Calculated properties

Within r2SCAN+rVV10, BaZr4Te8 (barium zirconium telluride) [R-3m] is found to have a real dielectric function ε_1(633 nm) of 2.6 and an imaginary dielectric function ε_2(633 nm) of 4.5.
LaNiPdSb2 [P4/nmm] was studied in r2SCAN meta-GGA, where its real dielectric function ε_1(633 nm) equals 0.50 and its imaginary dielectric function ε_2(633 nm) equals 15.
Within r2SCAN meta-GGA, Ba2Ga5Ge [Cmcm] is found to have a real dielectric function ε_1(633 nm) of 3.0 and an imaginary dielectric function ε_2(633 nm) of 23.
Within r2SCAN meta-GGA, intermetallic HfTa8Nb2 [C2/m] is found to have a real dielectric function ε_1(633 nm) of -5.7 and an imaginary dielectric function ε_2(633 nm) of 8.0.
Within r2SCAN meta-GGA, intermetallic Sr2PdPt3Zn4 [P-4m2] is found to have a real dielectric function ε_1(633 nm) of -9.1 and an imaginary dielectric function ε_2(633 nm) of 20.
intermetallic RuCuAl2 [Cmme] was studied in r2SCAN meta-GGA, where its real dielectric function ε_1(633 nm) equals 9.1 and its imaginary dielectric function ε_2(633 nm) equals 14.
Within r2SCAN meta-GGA, intermetallic YAgAu [I4mm] is found to have a real dielectric function ε_1(633 nm) of 0.77 and an imaginary dielectric function ε_2(633 nm) of 21.
intermetallic SmCuGa3 [I4mm] was studied in r2SCAN meta-GGA, where its real dielectric function ε_1(633 nm) equals 4.8 and its imaginary dielectric function ε_2(633 nm) equals 32.
ScAuSi (scandium gold silicide) [P-62m] was studied in r2SCAN meta-GGA, where its real dielectric function ε_1(633 nm) equals 8.7 and its imaginary dielectric function ε_2(633 nm) equals 19.
intermetallic Zr2CoRu [P4/mmm] was studied in r2SCAN meta-GGA, where its real dielectric function ε_1(633 nm) equals 9.8 and its imaginary dielectric function ε_2(633 nm) equals 20.
Within r2SCAN meta-GGA, intermetallic Ca6Zn5In [Cmmm] is found to have a real dielectric function ε_1(633 nm) of -2.3 and an imaginary dielectric function ε_2(633 nm) of 9.5.
intermetallic Ca2PdPt4Ga3 [P-4m2] was studied in r2SCAN meta-GGA, where its real dielectric function ε_1(633 nm) equals -5.6 and its imaginary dielectric function ε_2(633 nm) equals 17.
MgZrPdAu [F-43m] was studied in r2SCAN meta-GGA, where its real dielectric function ε_1(633 nm) equals -2.5 and its imaginary dielectric function ε_2(633 nm) equals 9.5.
Within r2SCAN meta-GGA, intermetallic Rh2Pt [Pnma] is found to have a real dielectric function ε_1(633 nm) of -35 and an imaginary dielectric function ε_2(633 nm) of 29.
Within r2SCAN meta-GGA, CaTaNbIr2 [I-4m2] is found to have a real dielectric function ε_1(633 nm) of 5.3 and an imaginary dielectric function ε_2(633 nm) of 13.
Hf2WB6 (hafnium tungsten boride) [P6/mmm] was studied in r2SCAN meta-GGA, where its real dielectric function ε_1(633 nm) equals -5.5 and its imaginary dielectric function ε_2(633 nm) equals 13.
HfZrPd [P4/mmm] was studied in r2SCAN meta-GGA, where its real dielectric function ε_1(633 nm) equals -1.8 and its imaginary dielectric function ε_2(633 nm) equals 32.
Sr5SnGe2 [I4/mcm] was studied in r2SCAN meta-GGA, where its real dielectric function ε_1(633 nm) equals 17 and its imaginary dielectric function ε_2(633 nm) equals 13.
Sn3SeS3 [P2_1/m] was studied in r2SCAN+rVV10, where its real dielectric function ε_1(633 nm) equals 14 and its imaginary dielectric function ε_2(633 nm) equals 4.4.
Within r2SCAN meta-GGA, CaPdAs2 (calcium palladium arsenide) [Cmcm] is found to have a real dielectric function ε_1(633 nm) of 10 and an imaginary dielectric function ε_2(633 nm) of 12.
Within r2SCAN meta-GGA, HfTi2NbC4 [P2/m] is found to have a real dielectric function ε_1(633 nm) of 12 and an imaginary dielectric function ε_2(633 nm) of 13.
Within r2SCAN meta-GGA, Ta3WMo8 [Immm] is found to have a real dielectric function ε_1(633 nm) of -0.42 and an imaginary dielectric function ε_2(633 nm) of 25.
Within r2SCAN meta-GGA, Ti2Mo2C3 (titanium molybdenum carbide) [C2/m] is found to have a real dielectric function ε_1(633 nm) of 5.4 and an imaginary dielectric function ε_2(633 nm) of 24.
intermetallic CeZn [Pm-3m] was studied in r2SCAN meta-GGA, where its real dielectric function ε_1(633 nm) equals -3.4 and its imaginary dielectric function ε_2(633 nm) equals 21.